DFT results

Task: estimate the r2SCAN+rVV10 with HSE06 band edges result for N at the Te position in Cu<sub>2</sub>CdGeTe<sub>2</sub>Se<sub>2</sub> (C2) (in the growth that favours it most).
Answer: formation energy with Fermi level at valence band top (charge 0) 3.06 eV and formation energy with Fermi level at valence band top (charge -1) 3.09 eV

Task: estimate the r2SCAN+rVV10 with HSE06 band edges result for F at the S position in Cd<sub>2</sub>ZnSe<sub>2</sub>S (Cmc2<sub>1</sub>) (in the growth that favours it most).
Answer: formation energy with Fermi level at valence band top (charge +1) -0.40 eV, formation energy with Fermi level at valence band top (charge 0) 1.54 eV and formation energy with Fermi level at valence band top (charge -1) 3.12 eV

Q: What does r2SCAN with HSE06 band edges give for interstitial Li in B-type Sc<sub>2</sub>O<sub>3</sub> (in the growth that favours it most) (remark: further charges may be stable)?
A: The formation energy with Fermi level at valence band top (charge +1) is -3.04 eV.

Task: estimate the r2SCAN with HSE06 band edges result for Ca on Zn's site in Ca2CuZn2P3 (P63/mmc) (in the growth that favours it most).
Answer: formation energy with Fermi level at valence band top (charge 0) 1.27 eV

Q: What does r2SCAN with HSE06 band edges give for Al at the Mg position in orthoenstatite-type MgGeO<sub>3</sub> (site 8c at 0.15 0.12 0.16, in the growth that favours it most) (remark: further charges may be stable)?
A: The formation energy with Fermi level at valence band top (charge +1) is -3.03 eV.

Q: What does r2SCAN with HSE06 band edges give for an O interstitial in HfZr<sub>3</sub>O<sub>8</sub> (P1) (in the growth that favours it most)?
A: The formation energy with Fermi level at valence band top (charge +2) is 1.03 eV, the formation energy with Fermi level at valence band top (charge +1) is 1.82 eV, the formation energy with Fermi level at valence band top (charge 0) is 2.64 eV, the formation energy with Fermi level at valence band top (charge -1) is 5.21 eV and the formation energy with Fermi level at valence band top (charge -2) is 7.01 eV.

Q: What does r2SCAN+rVV10 with HSE06 band edges give for Zn at the Sc position in ScI<sub>3</sub> (R-3) (in the growth that favours it most) (remark: further charges may be stable)?
A: The formation energy with Fermi level at valence band top (charge 0) is 2.12 eV and the formation energy with Fermi level at valence band top (charge -1) is 2.90 eV.

Task: estimate the r2SCAN with HSE06 band edges result for Al on In's site in Cu2InAlSe4 (I-4) (in the growth that favours it most).
Answer: formation energy with Fermi level at valence band top (charge 0) 0.04 eV

Q: What does r2SCAN with HSE06 band edges give for Mg on Cu's site in CuGa2AsSe2 (I-4m2) (in the growth that favours it most)?
A: The formation energy with Fermi level at valence band top (charge +1) is -0.16 eV and the formation energy with Fermi level at valence band top (charge 0) is 0.71 eV.

Q: What does r2SCAN+rVV10 with HSE06 band edges give for Pb at the Bi position in BaBi<sub>2</sub>O<sub>4</sub> (C2/m) (site 4i at 0.1 0 0.81, in the growth that favours it most)?
A: The formation energy with Fermi level at valence band top (charge +1) is 0.65 eV, the formation energy with Fermi level at valence band top (charge 0) is 1.29 eV and the formation energy with Fermi level at valence band top (charge -1) is 2.33 eV.

Q: What does r2SCAN with HSE06 band edges give for Al at the Be position in Be<sub>2</sub>Ge<sub>2</sub>AsP<sub>3</sub> (C2) (in the growth that favours it most)?
A: The formation energy with Fermi level at valence band top (charge +1) is -0.18 eV and the formation energy with Fermi level at valence band top (charge 0) is 1.25 eV.

Task: estimate the r2SCAN with HSE06 band edges result for interstitial Si in Lu2Si2O7 (C2/m) (in the growth that favours it most) (remark: further charges may be stable).
Answer: formation energy with Fermi level at valence band top (charge -2) 15.88 eV